Computed values

At the r²SCAN level, La₄NS₃Cl₃ (P6₃mc, no. 186) (for T = 300 K) shows a median free path of the heat carriers of 19 nm, a κ-weighted median phonon speed of 1.9 km s⁻¹ and a median relaxation time of heat-carrying phonons of 8.2 ps. According to r²SCAN, YPO₄ (P2₁/c, no. 14) (for T = 600 K) has a median free path of the heat carriers of 5.4 nm, a κ-weighted median phonon speed of 3.2 km s⁻¹ and a median relaxation time of heat-carrying phonons of 1.7 ps. At the r²SCAN+rVV10 level, ScNaCl₄ (Pbcn, no. 60) (for T = 300 K) shows a median free path of the heat carriers of 7.2 nm, a κ-weighted median phonon speed of 1.6 km s⁻¹ and a median relaxation time of heat-carrying phonons of 4.3 ps. At the r²SCAN level, orthorhombic MgSiN₂ (for T = 600 K) shows a median free path of the heat carriers of 74 nm, a κ-weighted median phonon speed of 5.6 km s⁻¹ and a median relaxation time of heat-carrying phonons of 12 ps.